{"formula": "Cs₂FeAlSe₄", "sg": "C2", "xc": "r2SCAN+rVV10", "magnetic moment per atom [μ_B/atom]": 0.00}